Calculated properties

## monoclinic SrP3 [No. 12], As_P defect, 8j site at (0.15, 0.25, 0.99), most favorable growth conditions for the defect
r2SCAN with HSE06 band edges results
defect formation energy E^f for a mid-gap Fermi level: 0.07 eV

## monoclinic BeV2O6 [No. 15]
HSE06 results
theoretical bandgap: 4.1 eV

## monoclinic Dy2OS2 [No. 14], Vac_S defect, 4e site, x = 0.42, y = 0.22, z = 0.47, in the growth limit that most favours the defect
r2SCAN with HSE06 band edges results
remark: further charges may be stable
defect formation energy E^f for a mid-gap Fermi level: 0.77 eV

## monoclinic KLiCd3O4 [No. 8]
HSE06 results
formation energy per atom: -1.2 eV/atom

## tetragonal Hf2MoGe2 [No. 127]
PBEsol+DMFT results
maximum long-time d-shell magnetic moment in the paramagnetic phase: 0.034 μ_B
largest equal-time local magnetic moment of any d shell: 1.722 μ_B
QP mass enhancement: 1.064

## pyrochlore Tl2Mn2O7
r2SCAN+U shifted to the HSE06 gap results
long-wavelength refractive index: 2.71
high-frequency relative permittivity: 7.36
589 nm refractive index: 3.00
direct absorption onset at α = 1 μm⁻¹: 1.95 eV
theoretical E_onset − E_g: 0.76 eV
direct absorption onset at α = 10 μm⁻¹: 2.86 eV

## monoclinic CrTi2(PO4)3 [No. 15]
r2SCAN+U results
maximum spin moment within an atomic sphere: 3.23 μ_B
total energy of the lowest non-AM ordering minus that of the lowest AM ordering: -47 meV per magnetic atom

## Ag2SnSe2S [Cmc21]
r2SCAN+SOC results
remark: The undoped crystal's own electrons and holes change the coefficient by 10 μV/K or more up to 10¹⁸ per cm³ at 300 K, up to 10¹⁹ at 600 K and up to 10²⁰ at 900 K, and the second set's often at heavier doping and lower temperature too. Those values, of which some even have their sign reversed, hang on the gap, and on giving electrons and holes the same relaxation time. r2SCAN usually makes a gap too narrow. HSE06 gives these bands a gap of 0.80 eV
Seebeck coefficient S_c of the undoped material at room temperature: -353 μV/K
Seebeck coefficient S_c of the undoped material at 600 K: -174 μV/K
Seebeck coefficient S_c of the undoped material at 900 K: -121 μV/K

## monoclinic Sr3Zn4Ga2 [No. 12]
r2SCAN results
elastic modulus c11: 78.6 GPa
elastic modulus c12: 23.4 GPa
elastic modulus c13: 19.6 GPa
elastic modulus c22: 95.2 GPa
elastic modulus c23: 28.4 GPa
elastic modulus c33: 72.8 GPa

## monoclinic Ti4NbN [No. 15]
r2SCAN results
mean Bader effective charge Q_B of Ti: 0.79 e
mean Bader effective charge Q_B of Nb: -1.18 e
mean Bader effective charge Q_B of N: -1.99 e

## Zr6NbZn [Fmmm]
r2SCAN results
width of the hyperbolic frequency range: 0.00 eV
average interband contribution to Im(ε) in the 800–2500 nm range: 60

## VCr2B6 [P6/mmm]
r2SCAN results
reflectivity at 450 nm: 44 %
reflectivity at 550 nm: 57 %
reflectivity at 633 nm: 59 %
reflectivity at 650 nm: 60 %

## RbPO3 [Cmcm]
r2SCAN results
theoretical bandgap: 5.3 eV

## hexagonal niobium monophosphide [No. 187]
r2SCAN results
N(E_F): 0.19 per eV per atom

## orthorhombic Y2GaBi [No. 63]
r2SCAN+rVV10 results
colour parameter L*: 72
a* value: -1
b* coordinate in CIELAB colour space: 4
colour coordinate C* (CIELAB): 4

## monoclinic Sr3Ce2ThP6 [No. 12]
r2SCAN+rVV10 shifted to the HSE06 gap results
theoretical E_onset − E_g: 0.39 eV
direct absorption onset at α = 10 μm⁻¹: 1.58 eV
linear absorption coefficient (direct transitions, 589 nm): 52 per μm
maximum theoretical PV efficiency for a 0.5-micrometer-thick absorber (direct absorption only): 22.1 %